Simulation summary

r2SCAN with HSE06 band edges gives Se on Te's site in Cu2CdSiTeSe3 (Cm) (in the growth that favours it most) (remark: Its formation energy is below zero at every Fermi level, so either the crystal takes up this defect in bulk, or a competing phase that would limit it isn't listed) a ΔHf (EF = E_VBM + Eg/2) of -0.12 eV.
r2SCAN with HSE06 band edges gives a Si antisite on the Zn site (SiZn) in As3SbSi2Zn2 (#5) (in the growth limit that most favours this defect) (remark: further charges may be stable) a ΔHf (EF = E_VBM + Eg/2) of 1.81 eV.